First-principles data

With PET-MAD-S 1.6 (machine-learned potential), we obtain for Sn2SiGeO8 (space group Immm) a unit-cell volume of 246.6 Å³ and a number of atoms in the cell of 24.
Calculations on Ba₂Pd₂Ag (space group C2/m) with GAM yield a unit-cell volume of 302.8 Å³, a number of formula units Z of 2 and a volume per atom of 30.28 Å³.
Calculations on Tl₃MoH₅TeO₉ (space group P1) with r²SCAN+rVV10 yield a unit-cell volume (19 atoms) of 275.3 Å³.
Calculations on Ag₃In (space group I4/mmm) with PET-OMat-S (machine-learned potential) yield a unit-cell volume (Z = 2) of 152.4 Å³ and a volume per atom of 19.05 Å³.
With DFT (PBEsol), we obtain for InSn (space group P-6m2) a unit-cell volume (Z = 1) of 51.91 Å³ and a volume per atom of 25.95 Å³.
With GFN1-xTB (tight binding), we obtain for Ge₂Si₃ (space group R3m) a unit-cell volume (hexagonal axes) of 684.7 Å³ and a number of atoms in the cell of 30.
Calculations on Bi₂Se₃ (space group C2/c) with r²SCAN+rVV10 yield a unit-cell volume (20 atoms) of 613.0 Å³.
With optB88-vdW, we obtain for HfCoGa (space group P-62m) a unit-cell volume (9 atoms) of 137.1 Å³.
With rVV10, we obtain for PtSSe (space group Cm) a unit-cell volume (Z = 8) of 491.5 Å³.
Calculations on Ac₂PdSiO₆ (space group P2₁/c) with r2SCAN meta-GGA yield a unit-cell volume (Z = 4) of 594.4 Å³.
With SevenNet-l3i5 (machine-learned potential), we obtain for Co₂AgAl₃ (space group P4/mmm) a unit-cell volume (Z = 1) of 79.71 Å³.
With PET-MAD-S 1.6 (machine-learned potential), we obtain for C40 CrSi₂ (space group P6₂22) a unit-cell volume of 104.9 Å³ and a number of atoms in the cell of 9.
With DFT-LDA, we obtain for PbZn₃Te₄ (space group R3m) a unit-cell volume (hexagonal axes) of 737.2 Å³, a number of atoms in the cell of 24 and a volume per atom of 30.72 Å³.
Calculations on S (space group P3₂21) with DFT-LDA (remark: doubtful: it relaxed to a cell whose proportions differ from the given one's by over 8%) yield a unit-cell volume (9 atoms) of 191.6 Å³.
With PET-OMAD-S (machine-learned potential), we obtain for Nb₂Cu (space group P4/nmm) a unit-cell volume of 94.04 Å³ and a number of atoms in the cell of 6.
Calculations on Mo (space group Im-3m) with DFT (PBEsol) yield a unit-cell volume (2 atoms) of 30.61 Å³.